r2SCAN+rVV10 gives La₅RhS₄ (I4/mmm) a formation energy relative to the convex hull of 37 meV/atom, a cohesive energy of the solid of 6.02 eV atom⁻¹, a D(EF) of 0.60 per eV per atom, a Sommerfeld parameter γ from the bare DOS at EF of 14.3 mJ/(mol K²) and a calculated density of 6.04 g/cm3.

r2SCAN meta-GGA predicts that Ca₂YAg₃ (Cmmm) has a formation energy relative to the convex hull of 19 meV/atom, a cohesive energy of the solid of 3.11 eV atom⁻¹, a D(EF) of 0.65 per eV per atom, a Sommerfeld parameter γ from the bare DOS at EF of 9.12 mJ/(mol K²) and a calculated density of 5.57 g/cm3.

r2SCAN meta-GGA gives MgPd₃H (Pm3̄m) a formation energy relative to the convex hull of 0.0 meV/atom, a cohesive energy of the solid of 3.72 eV atom⁻¹, a D(EF) of 0.65 per eV per atom, a Sommerfeld parameter γ from the bare DOS at EF of 7.60 mJ/(mol K²) and a calculated density of 9.01 g/cm3.

r2SCAN meta-GGA predicts that NiSnTe (Pmn2₁) has a formation energy relative to the convex hull of 19 meV/atom, a cohesive energy of the solid of 3.63 eV atom⁻¹, a D(EF) of 0.37 per eV per atom, a Sommerfeld parameter γ from the bare DOS at EF of 2.64 mJ/(mol K²), a calculated density of 7.82 g/cm3 and a formation energy with SOC of -0.231 eV atom⁻¹.

r2SCAN+rVV10 gives Nd₄BI₃Cl₂ (C2/m) (remark: 4f levels left out) a formation energy relative to the convex hull of 11 meV/atom, a D(EF) of 0.39 per eV per atom, a Sommerfeld parameter γ from the bare DOS at EF of 9.2 mJ/(mol K²), a calculated density of 5.26 g/cm3 and a formation energy with SOC of -1.569 eV atom⁻¹.

r2SCAN meta-GGA predicts that Mo₂BC (Cmcm) has a formation energy relative to the convex hull of 63 meV/atom, a cohesive energy of the solid of 6.55 eV atom⁻¹, a D(EF) of 0.36 per eV per atom, a Sommerfeld parameter γ from the bare DOS at EF of 3.44 mJ/(mol K²) and a calculated density of 8.63 g/cm3. Experimentally, Mo2BC (Cmcm) has a Sommerfeld coefficient of 8.48 mJ/(mol K²) (complex orthorhombic, nominal composition) and a density of 8.74 g/cm³ (from unit cell).

r2SCAN meta-GGA gives BiSnIrO₆ (P3̄1c) a formation energy relative to the convex hull of 72 meV/atom, a cohesive energy of the solid of 4.55 eV atom⁻¹, a D(EF) of 0.34 per eV per atom, a Sommerfeld parameter γ from the bare DOS at EF of 7.20 mJ/(mol K²), a calculated density of 8.51 g/cm3 and a formation energy with SOC of -1.203 eV atom⁻¹.

r2SCAN meta-GGA predicts that UNi2Al3 (P6/mmm) has a formation energy relative to the convex hull of 4 meV/atom, a cohesive energy of the solid of 4.79 eV atom⁻¹, a D(EF) of 0.46 per eV per atom, a Sommerfeld parameter γ from the bare DOS at EF of 6.42 mJ/(mol K²), a calculated density of 7.71 g/cm3 and a formation energy with SOC of -0.537 eV atom⁻¹. In experiments on UNi2Al3 (P6/mmm), the Sommerfeld coefficient is 120 mJ/(mol K²).

r2SCAN+rVV10 gives Y₂ZnBi₄ (P4̄m2) a formation energy relative to the convex hull of 69 meV/atom, a cohesive energy of the solid of 3.53 eV atom⁻¹, a D(EF) of 0.26 per eV per atom, a Sommerfeld parameter γ from the bare DOS at EF of 4.20 mJ/(mol K²), a calculated density of 9.13 g/cm3 and a formation energy with SOC of -0.570 eV atom⁻¹.

r2SCAN+rVV10 predicts that NbSiSe (P4/nmm) has a formation energy relative to the convex hull of 29 meV/atom, a cohesive energy of the solid of 5.53 eV atom⁻¹, a D(EF) of 0.38 per eV per atom, a Sommerfeld parameter γ from the bare DOS at EF of 2.70 mJ/(mol K²) and a calculated density of 6.00 g/cm3.

r2SCAN meta-GGA predicts that CoNiRh4Ga2 (P4/mmm) has a formation energy relative to the convex hull of 12 meV/atom, a cohesive energy of the solid of 5.00 eV atom⁻¹, a D(EF) of 0.38 per eV per atom, a Sommerfeld parameter γ from the bare DOS at EF of 7.12 mJ/(mol K²) and a calculated density of 10.62 g/cm3.

r2SCAN meta-GGA predicts that Hf₄W₂Al₃C₃ (C2/c) has a formation energy relative to the convex hull of 92 meV/atom, a cohesive energy of the solid of 6.85 eV atom⁻¹, a D(EF) of 0.29 per eV per atom, a Sommerfeld parameter γ from the bare DOS at EF of 8.3 mJ/(mol K²), a calculated density of 11.07 g/cm3 and a formation energy with SOC of -0.603 eV atom⁻¹.

r2SCAN meta-GGA gives HfZr2AgN (P4/mmm) a formation energy relative to the convex hull of 68 meV/atom, a cohesive energy of the solid of 5.89 eV atom⁻¹, a D(EF) of 0.46 per eV per atom, a Sommerfeld parameter γ from the bare DOS at EF of 5.45 mJ/(mol K²), a calculated density of 9.12 g/cm3 and a formation energy with SOC of -0.810 eV atom⁻¹.

r2SCAN+rVV10 gives Mg₂SnBi (Cmcm) a formation energy relative to the convex hull of 133 meV/atom, a cohesive energy of the solid of 2.52 eV atom⁻¹, a D(EF) of 0.31 per eV per atom, a Sommerfeld parameter γ from the bare DOS at EF of 2.92 mJ/(mol K²), a calculated density of 5.79 g/cm3 and a formation energy with SOC of -0.114 eV atom⁻¹.

r2SCAN meta-GGA predicts that TaW4Si10 (I4/mmm) has a formation energy relative to the convex hull of 16 meV/atom, a cohesive energy of the solid of 6.09 eV atom⁻¹, a D(EF) of 0.14 per eV per atom, a Sommerfeld parameter γ from the bare DOS at EF of 5.0 mJ/(mol K²), a calculated density of 9.74 g/cm3 and a formation energy with SOC of -0.307 eV atom⁻¹.

r2SCAN meta-GGA gives ScMgPt₄Ga₂ (P4/mmm) a formation energy relative to the convex hull of 74 meV/atom, a cohesive energy of the solid of 5.17 eV atom⁻¹, a D(EF) of 0.28 per eV per atom, a Sommerfeld parameter γ from the bare DOS at EF of 5.20 mJ/(mol K²), a calculated density of 13.19 g/cm3 and a formation energy with SOC of -0.866 eV atom⁻¹.